Calculated properties

Task: estimate the PET-OMAD-S (machine-learned potential) result for barium scandium copper telluride (BaScCuTe₃) (space group No. 63).
Answer: lowest optical phonon frequency at Γ (imaginary shown as negative) 41.99 cm-1, coefficient of linear expansion at 300 K averaged over the three principal axes 17.93 ×10⁻⁶ K⁻¹, mode-averaged Grüneisen parameter at T = 300 K 1.549, constant-pressure heat capacity at 300 K 149.22 J/(mol K) and entropy at 298.15 K 264.30 J/(mol K)

Q: What does PBEsol+DMFT give for Zr2CoNiSb2 (space group I-42d)?
A: The coefficient of the T-linear term in the electronic heat capacity is 8.424 mJ/(mol K²).

Task: estimate the r2SCAN result for Mg₅Pt₆Sn intermetallic (space group No. 65).
Answer: ΔE_hull 23 meV/atom, cohesive energy (E_coh) 4.66 eV atom⁻¹, N(EF) 0.21 per eV per atom, Sommerfeld constant without mass enhancement 5.9 mJ/(mol K²), density 12.31 g/cm³ and formation energy per atom including spin-orbit coupling -0.800 eV atom⁻¹

Q: What does r2SCAN give for CaMg4Pt2 (space group P42/mnm)?
A: The ΔE_hull is 45 meV/atom, the cohesive energy (E_coh) is 3.58 eV atom⁻¹, the N(EF) is 0.40 per eV per atom, the Sommerfeld constant without mass enhancement is 6.58 mJ/(mol K²), the density is 6.09 g/cm³ and the formation energy per atom including spin-orbit coupling is -0.658 eV atom⁻¹.

Task: estimate the r2SCAN+U result for manganese iridium oxide (MnIrO₄) (space group No. 30).
Answer: ΔE_hull 59 meV/atom, N(EF) 0.19 per eV per atom, Sommerfeld constant without mass enhancement 2.76 mJ/(mol K²), density 8.63 g/cm³ and formation energy per atom including spin-orbit coupling -1.398 eV atom⁻¹

Task: estimate the r2SCAN, harmonic result for brannerite-type ZnV₂O₆.
Answer: edge wavenumber ratio ν_high/ν_low for the first gap in the r2SCAN lattice vibration spectrum (1 in the absence of a gap) 1, zero-point energy (ZPE) calculated with r2SCAN 74.0 meV/atom and lattice vibrational entropy (r2SCAN, T = 298 K) 171.0 J/(mol K)

Q: What does r2SCAN give for vanadium zinc aluminum carbide (V₄ZnAlC₂) (space group No. 187)?
A: The ΔE_hull is 12 meV/atom, the cohesive energy (E_coh) is 5.38 eV atom⁻¹, the N(EF) is 0.63 per eV per atom, the Sommerfeld constant without mass enhancement is 11.92 mJ/(mol K²) and the density is 5.61 g/cm³.

Task: estimate the r2SCAN result for BaZnP₂O₇ (space group No. 2).
Answer: heat capacity at 50 K and constant volume 40 J/(mol K), heat capacity at 100 K and constant volume 88 J/(mol K), heat capacity at 200 K and constant volume 147 J/(mol K), heat capacity at 298 K and constant volume 185 J/(mol K), heat capacity at 600 K and constant volume 239 J/(mol K) and heat capacity at 1000 K and constant volume 260 J/(mol K)